NiBSe3 in C2/m (at 600 K) was studied in r2SCAN+rVV10, where its phonon frequency below which 50% of the heat is carried equals 56 cm^-1 and its phonon frequency below which 90% of the heat is carried equals 119 cm^-1.
Va_Ga× (14-fold site) in Ga8Pd4Y in C2/m (26-atom cell) was studied in HSE12s, where its D(E) averaged from about 0.4 eV below to about 0.4 eV above EF equals 0.307 states/eV per atom.
Zr2Ni(110) grown on Na2O(111) was studied in r2SCAN+rVV10, where its shortest film–substrate distance equals 1.98 Å and its interface dipole equals 2.95 eV.
Within r2SCAN+rVV10, C23H14O3 in P-1 is found to have an occupation n_2p per C atom of 2.7, a mean energy of the filled carbon 2p states measured from the valence band edge of -4.66 eV, an occupation n_1s per H atom of 0.7, a mean energy of the filled hydrogen 1s states measured from the valence band edge of -5.52 eV, an occupation n_2p per O atom of 4.6 and a mean energy of the filled oxygen 2p states measured from the valence band edge of -3.44 eV.
Within HSE, Cu_i in a-Zr18.18Al18.18O63.64 (mean over sites) (remark: this method missed its lab check; a learned potential made the glass) is found to have a vertical charge transition level above the VBM, charge +3 to +2 of 1.66 eV, a vertical charge transition level below the CBM, charge +3 to +2 of 3.56 eV, a vertical charge transition level above the VBM, charge +2 to +1 of 3.75 eV, a vertical charge transition level below the CBM, charge +2 to +1 of 1.52 eV, a vertical charge transition level above the VBM, charge +1 to +2 of 0.57 eV and a vertical charge transition level below the CBM, charge +1 to +2 of 4.70 eV.
FeK3As2 in Ibam was studied in r²SCAN, where its Néel temperature equals 145 K, its mean-field estimate of the ordering temperature equals 996 K, its Curie–Weiss temperature equals -1090 K, its magnon band width equals 116 meV, its spin-wave velocity along the fastest direction equals 57 km s⁻¹ and its lowest magnon propagation speed equals 10 km s⁻¹.
CuPt4Y2Si3 in P-4m2 was studied in r²SCAN, where its elastic constant C11 equals 226 GPa, its elastic constant C12 equals 99.5 GPa, its elastic constant C13 equals 148 GPa, its elastic constant C33 equals 235 GPa, its elastic constant C44 equals 47.7 GPa and its elastic constant C66 equals 1.3 GPa.
Within r²SCAN, V3Nb on a HfSiO4 substrate (remark: a learned potential made the glass; this method failed a lab check: effective work function on HfO₂) is found to have an effective metal work function of 4.13 eV.
Within r²SCAN, a (1 0 2) slab of BeHgS2 in I-42d (S-terminated, with Hg2Be2S2 beneath, from the bulk band edges) is found to have a surface ionization potential (IP) of 6.3 eV.
Mg2Ba3Sb4 in C2/m was studied in r2SCAN+rVV10, where its incompressibility equals 36 GPa.
Within r2SCAN+SOC, Sb substituting for Sn (site 1 of 8) in AuCuSn2 in P3m1 (1 in 24) (remark: doubtful: it includes the strain energy of another functional's geometry) is found to have a substitution energy E_sub of 0.2 eV.
H_i in Rh2BaSi9 in C2/c (in the growth that favours it most) was studied in r2SCAN with HSE06 band edges, where its formation energy at the VBM for charge state +1 equals 0.90 eV and its formation energy at the VBM for charge state 0 equals 1.24 eV.